Formula  Space group  Theory  m_spin(Ti) [μB]
rhombohedral TiF3  R-3c  vdW-DF3-opt2  0.71
Na2Ti2Sb2O  I4/mmm  revPBE+D3  0.28